First-principles data

Q: What does r2SCAN give for Ti4CoNi [P4/mcc]?
A: The 3d-projected local density of states at the Fermi level per eV per titanium atom is 1.28, the 3d-projected local density of states at the Fermi level per eV per cobalt atom is 0.64 and the 3d-projected local density of states at the Fermi level per eV per nickel atom is 0.32.

Q: What does r2SCAN give for pyrochlore-type Pd2In2O7 (temperature: 300 K)?
A: The median mean free path of heat-carrying phonons is 180 nm, the median group velocity of heat-carrying phonons is 3.6 km s⁻¹ and the median relaxation time τ of the heat carriers is 29 ps.

Task: estimate the r2SCAN result for Zr2SnP [R3m].
Answer: average Bader volume per Zr atom 15.9 Å3, average Bader volume per Sn atom 30.7 Å3 and average Bader volume per P atom 22.5 Å3

Task: estimate the r2SCAN result for FeCoSb4 [P2/m].
Answer: DOS near EF (about ±0.2 eV) 0.209 states/eV per atom, spin polarization around the Fermi energy -19.05 % and highest spin magnetic moment among all atomic sites 0.823 Bohr magnetons

Q: What does r2SCAN give for CsSbCl6 (cesium hexachloroantimonate) [R-3]?
A: The a-axis lattice constant is 9.739 Å, the unit-cell parameter c is 8.999 Å, the D_calc is 3.150 g/cm³, the average nearest-neighbor distance is 2.553 Å, the shortest bond length from Cl to its first coordination sphere is 2.395 Å and the distance from chlorine to the furthest atom in its first coordination sphere is 2.395 Å.

Task: estimate the r2SCAN result for MgRh3Ga2 [P4/mmm].
Answer: stiffness matrix element C11 300 GPa, stiffness matrix element C12 125 GPa, stiffness matrix element C13 114 GPa, stiffness matrix element C33 275 GPa, stiffness matrix element C44 92.7 GPa and stiffness matrix element C66 98.1 GPa

Q: What does r2SCAN+rVV10 give for Fr2CrS2 [Ibam]?
A: The largest sphere-integrated spin magnetic moment is 3.19 Bohr magnetons.

Task: estimate the r2SCAN+U result for FrZnCrF6 [Imma].
Answer: Vzz(Cr) 3.61 ×10²¹ V/m², EFG asymmetry parameter η at the Cr site 0.11, abs(CQ) for Cr 13.1 MHz and highest zero-field quadrupole resonance frequency of the Cr nuclei 6.56 MHz

Q: What does r2SCAN give for PNO [Cc] (+1% biaxial strain in the (001) plane)?
A: The energy relative to the unstrained structure is 0.329 meV/atom and the half-trace of the in-plane stress tensor (compression negative) is 0.828 GPa.

Task: estimate the r2SCAN result for Gd2IrO6 [P2_12_12_1] (temperature: 300 K).
Answer: frequency ω at which the normalized cumulative κL reaches 50% 43 cm-1 and frequency ω at which the normalized cumulative κL reaches 90% 91 cm-1

Q: What does r2SCAN give for ScTiCoRu [P4mm]?
A: The real part ε1 of the complex permittivity for 633 nm light is 12 and the imaginary part of the dielectric function at 633 nm is 22.

Task: estimate the r2SCAN result for Sc2PtSi [P2_1/m].
Answer: imaginary dielectric function ε2 (interband only) at 3 eV 10 and imaginary dielectric function ε2 (interband only) at 5 eV 9.5